[r²SCAN] Y2Au2Sn (space group P4/mbm, #127): unscreened free-electron (Drude) plasma energy = 4.34 eV, lowest principal unscreened plasma frequency = 3.05 eV, energy of the lowest plasmon mode = 13.31 eV, negative of the ratio of the real to the imaginary part of the permittivity at 633 nm = 0.05, percentage of solar radiation absorbed by an opaque slab = 37 %, visible transmittance T_vis at a film thickness of 10 nm = 23 %
[r²SCAN] Ag3Au4Sn2 (space group P-1, #2): unscreened free-electron (Drude) plasma energy = 6.11 eV, lowest principal unscreened plasma frequency = 5.74 eV, negative of the ratio of the real to the imaginary part of the permittivity at 633 nm = 0.93, percentage of solar radiation absorbed by an opaque slab = 26 %, visible transmittance T_vis at a film thickness of 10 nm = 24 %, width of the hyperbolic region = 0.00 eV
[r²SCAN] Y2Pd4CuP3 (space group P-4m2, #115): unscreened free-electron (Drude) plasma energy = 3.81 eV, lowest principal unscreened plasma frequency = 2.68 eV, energy of the lowest plasmon mode = 15.34 eV, negative of the ratio of the real to the imaginary part of the permittivity at 633 nm = 0.09, percentage of solar radiation absorbed by an opaque slab = 47 %, visible transmittance T_vis at a film thickness of 10 nm = 36 %
[r²SCAN] MgTa6C3S6 (space group C2/m, #12): unscreened free-electron (Drude) plasma energy = 4.24 eV, lowest principal unscreened plasma frequency = 1.09 eV, energy of the lowest plasmon mode = 1.81 eV, extent of the optically clear region above the plasmon energy = 0.00 eV, percentage of solar radiation absorbed by an opaque slab = 53 %, visible transmittance T_vis at a film thickness of 10 nm = 58 %
[r²SCAN] BaRhIrZn (space group R3m): unscreened free-electron (Drude) plasma energy = 3.61 eV, lowest principal unscreened plasma frequency = 1.84 eV, energy of the lowest plasmon mode = 10.00 eV, percentage of solar radiation absorbed by an opaque slab = 50 %, visible transmittance T_vis at a film thickness of 10 nm = 31 %, width of the hyperbolic region = 0.00 eV
[r²SCAN] Zn8GaAl6 (space group P-3, #147): unscreened free-electron (Drude) plasma energy = 7.09 eV, lowest principal unscreened plasma frequency = 7.04 eV, energy of the lowest plasmon mode = 13.94 eV, negative of the ratio of the real to the imaginary part of the permittivity at 633 nm = 1.7, percentage of solar radiation absorbed by an opaque slab = 13 %, visible transmittance T_vis at a film thickness of 10 nm = 9 %
[r²SCAN] La3Mg4Pt4 (space group Immm): unscreened free-electron (Drude) plasma energy = 3.13 eV, lowest principal unscreened plasma frequency = 2.66 eV, energy of the lowest plasmon mode = 11.29 eV, negative of the ratio of the real to the imaginary part of the permittivity at 633 nm = 0.46, percentage of solar radiation absorbed by an opaque slab = 39 %, visible transmittance T_vis at a film thickness of 10 nm = 35 %
[r²SCAN] Ti4NbNi4P4 (space group I4/m, #87): unscreened free-electron (Drude) plasma energy = 2.77 eV, lowest principal unscreened plasma frequency = 2.58 eV, energy of the lowest plasmon mode = 20.76 eV, percentage of solar radiation absorbed by an opaque slab = 46 %, visible transmittance T_vis at a film thickness of 10 nm = 25 %, width of the hyperbolic region = 0.00 eV
[r²SCAN] LaMo2B6 (space group Immm): unscreened free-electron (Drude) plasma energy = 4.58 eV, lowest principal unscreened plasma frequency = 4.22 eV, energy of the lowest plasmon mode = 20.65 eV, negative of the ratio of the real to the imaginary part of the permittivity at 633 nm = 0.26, percentage of solar radiation absorbed by an opaque slab = 42 %, visible transmittance T_vis at a film thickness of 10 nm = 30 %
[r²SCAN] dinickel boride (space group Pnma, #62): unscreened free-electron (Drude) plasma energy = 3.90 eV, lowest principal unscreened plasma frequency = 3.49 eV, energy of the lowest plasmon mode = 9.75 eV, negative of the ratio of the real to the imaginary part of the permittivity at 633 nm = 0.10, percentage of solar radiation absorbed by an opaque slab = 41 %, visible transmittance T_vis at a film thickness of 10 nm = 25 %
[r2SCAN+rVV10] terbium tritelluride (space group Cmcm, #63): unscreened free-electron (Drude) plasma energy = 5.94 eV, lowest principal unscreened plasma frequency = 0.63 eV, energy of the lowest plasmon mode = 16.66 eV, negative of the ratio of the real to the imaginary part of the permittivity at 633 nm = 1.1, percentage of solar radiation absorbed by an opaque slab = 42 %
[r²SCAN] Ca2PtSn2 (space group C2/m, #12): unscreened free-electron (Drude) plasma energy = 3.36 eV, lowest principal unscreened plasma frequency = 2.07 eV, energy of the lowest plasmon mode = 12.56 eV, percentage of solar radiation absorbed by an opaque slab = 50 %, visible transmittance T_vis at a film thickness of 10 nm = 34 %, width of the hyperbolic region = 0.14 eV
[r2SCAN+rVV10] Pd2TeSe3 (space group C2/m): unscreened free-electron (Drude) plasma energy = 4.26 eV, lowest principal unscreened plasma frequency = 3.87 eV, energy of the lowest plasmon mode = 5.26 eV, negative of the ratio of the real to the imaginary part of the permittivity at 633 nm = 0.51, percentage of solar radiation absorbed by an opaque slab = 30 %, visible transmittance T_vis at a film thickness of 10 nm = 18 %
[r²SCAN] Ca3La2Rh2 (space group C2/m, #12): unscreened free-electron (Drude) plasma energy = 2.19 eV, lowest principal unscreened plasma frequency = 2.00 eV, energy of the lowest plasmon mode = 9.38 eV, negative of the ratio of the real to the imaginary part of the permittivity at 633 nm = 0.02, percentage of solar radiation absorbed by an opaque slab = 45 %, visible transmittance T_vis at a film thickness of 10 nm = 32 %
[r²SCAN] Sr2Rh3Ge5 (space group Ibam): unscreened free-electron (Drude) plasma energy = 2.57 eV, lowest principal unscreened plasma frequency = 2.41 eV, energy of the lowest plasmon mode = 15.61 eV, negative of the ratio of the real to the imaginary part of the permittivity at 633 nm = 0.05, percentage of solar radiation absorbed by an opaque slab = 45 %, visible transmittance T_vis at a film thickness of 10 nm = 31 %
[r²SCAN] CuMg2Se3 (space group P6_3/mcm, #193): unscreened free-electron (Drude) plasma energy = 3.23 eV, lowest principal unscreened plasma frequency = 0.68 eV, energy of the lowest plasmon mode = 1.83 eV, extent of the optically clear region above the plasmon energy = 0.00 eV, percentage of solar radiation absorbed by an opaque slab = 65 %, visible transmittance T_vis at a film thickness of 10 nm = 90 %
[r²SCAN] Y2InSn (space group P4/mmm): unscreened free-electron (Drude) plasma energy = 4.06 eV, lowest principal unscreened plasma frequency = 3.93 eV, energy of the lowest plasmon mode = 13.02 eV, percentage of solar radiation absorbed by an opaque slab = 44 %, visible transmittance T_vis at a film thickness of 10 nm = 25 %, width of the hyperbolic region = 0.00 eV
[r²SCAN] Zr2Cu2Sn (space group P4/mbm): unscreened free-electron (Drude) plasma energy = 2.19 eV, lowest principal unscreened plasma frequency = 2.06 eV, energy of the lowest plasmon mode = 15.74 eV, percentage of solar radiation absorbed by an opaque slab = 45 %, visible transmittance T_vis at a film thickness of 10 nm = 23 %, width of the hyperbolic region = 0.00 eV
[r²SCAN] Sc2Ni3 (space group Immm): unscreened free-electron (Drude) plasma energy = 3.72 eV, lowest principal unscreened plasma frequency = 2.97 eV, energy of the lowest plasmon mode = 11.05 eV, negative of the ratio of the real to the imaginary part of the permittivity at 633 nm = 0.14, percentage of solar radiation absorbed by an opaque slab = 41 %, visible transmittance T_vis at a film thickness of 10 nm = 23 %
[r²SCAN] BaCaMg2In4 (space group R-3m, #166): unscreened free-electron (Drude) plasma energy = 3.35 eV, lowest principal unscreened plasma frequency = 2.92 eV, energy of the lowest plasmon mode = 10.33 eV, negative of the ratio of the real to the imaginary part of the permittivity at 633 nm = 0.32, percentage of solar radiation absorbed by an opaque slab = 34 %, visible transmittance T_vis at a film thickness of 10 nm = 19 %
[r2SCAN+rVV10] La4BCl4 (space group C2/m, #12): unscreened free-electron (Drude) plasma energy = 2.27 eV, lowest principal unscreened plasma frequency = 1.44 eV, energy of the lowest plasmon mode = 11.24 eV, percentage of solar radiation absorbed by an opaque slab = 61 %, visible transmittance T_vis at a film thickness of 10 nm = 59 %, width of the hyperbolic region = 0.09 eV
[r²SCAN] Ca2MgPt4Ge3 (space group P-4m2, #115): unscreened free-electron (Drude) plasma energy = 4.17 eV, lowest principal unscreened plasma frequency = 3.33 eV, energy of the lowest plasmon mode = 14.32 eV, negative of the ratio of the real to the imaginary part of the permittivity at 633 nm = 0.77, percentage of solar radiation absorbed by an opaque slab = 38 %, visible transmittance T_vis at a film thickness of 10 nm = 43 %
[r²SCAN] La4HfN5 (space group I4, #79): unscreened free-electron (Drude) plasma energy = 2.74 eV, lowest principal unscreened plasma frequency = 2.51 eV, energy of the lowest plasmon mode = 1.20 eV, extent of the optically clear region above the plasmon energy = 0.63 eV, percentage of solar radiation absorbed by an opaque slab = 72 %, visible transmittance T_vis at a film thickness of 10 nm = 70 %
[r²SCAN] Ni2AlP (space group P2_1/c, #14): unscreened free-electron (Drude) plasma energy = 3.82 eV, lowest principal unscreened plasma frequency = 3.47 eV, energy of the lowest plasmon mode = 20.61 eV, percentage of solar radiation absorbed by an opaque slab = 47 %, visible transmittance T_vis at a film thickness of 10 nm = 26 %, width of the hyperbolic region = 0.00 eV
[r²SCAN] LaNiRhSi2 (space group P4/nmm, #129): unscreened free-electron (Drude) plasma energy = 3.65 eV, lowest principal unscreened plasma frequency = 2.00 eV, energy of the lowest plasmon mode = 16.01 eV, percentage of solar radiation absorbed by an opaque slab = 46 %, visible transmittance T_vis at a film thickness of 10 nm = 27 %, width of the hyperbolic region = 0.00 eV
[r²SCAN] ScPdPtAl (space group F-43m, #216): unscreened free-electron (Drude) plasma energy = 5.93 eV, energy of the lowest plasmon mode = 12.90 eV, negative of the ratio of the real to the imaginary part of the permittivity at 633 nm = 1.2, percentage of solar radiation absorbed by an opaque slab = 36 %, visible transmittance T_vis at a film thickness of 10 nm = 53 %, mean imaginary dielectric constant ε₂ due to interband transitions at wavelengths of 800 to 2500 nm = 34
[r²SCAN] La2RhPt3Ga4 (space group P-4m2, #115): unscreened free-electron (Drude) plasma energy = 4.03 eV, lowest principal unscreened plasma frequency = 2.78 eV, energy of the lowest plasmon mode = 13.46 eV, negative of the ratio of the real to the imaginary part of the permittivity at 633 nm = 0.23, percentage of solar radiation absorbed by an opaque slab = 40 %, visible transmittance T_vis at a film thickness of 10 nm = 30 %
[r²SCAN] Y2RhZn6 (space group P-3m1, #164): unscreened free-electron (Drude) plasma energy = 4.00 eV, lowest principal unscreened plasma frequency = 3.88 eV, energy of the lowest plasmon mode = 13.30 eV, negative of the ratio of the real to the imaginary part of the permittivity at 633 nm = 0.29, percentage of solar radiation absorbed by an opaque slab = 37 %, visible transmittance T_vis at a film thickness of 10 nm = 24 %
[r²SCAN] TaNb2Zn (space group P4mm, #99): unscreened free-electron (Drude) plasma energy = 5.00 eV, lowest principal unscreened plasma frequency = 4.68 eV, energy of the lowest plasmon mode = 19.72 eV, negative of the ratio of the real to the imaginary part of the permittivity at 633 nm = 0.17, percentage of solar radiation absorbed by an opaque slab = 37 %, visible transmittance T_vis at a film thickness of 10 nm = 18 %
[r²SCAN] Ca3Cu2In7 (space group R-3m, #166): unscreened free-electron (Drude) plasma energy = 5.26 eV, lowest principal unscreened plasma frequency = 4.11 eV, energy of the lowest plasmon mode = 11.36 eV, negative of the ratio of the real to the imaginary part of the permittivity at 633 nm = 0.58, percentage of solar radiation absorbed by an opaque slab = 30 %, visible transmittance T_vis at a film thickness of 10 nm = 23 %
[r²SCAN] CaZr3N4 (space group P6_3/mmc, #194): unscreened free-electron (Drude) plasma energy = 4.47 eV, lowest principal unscreened plasma frequency = 3.63 eV, energy of the lowest plasmon mode = 2.25 eV, extent of the optically clear region above the plasmon energy = 0.34 eV, negative of the ratio of the real to the imaginary part of the permittivity at 633 nm = 2.5, percentage of solar radiation absorbed by an opaque slab = 40 %
[r²SCAN] PrRh2B2C (space group I4/mmm, #139): unscreened free-electron (Drude) plasma energy = 4.65 eV, lowest principal unscreened plasma frequency = 4.30 eV, energy of the lowest plasmon mode = 14.16 eV, percentage of solar radiation absorbed by an opaque slab = 46 %, visible transmittance T_vis at a film thickness of 10 nm = 25 %, width of the hyperbolic region = 0.00 eV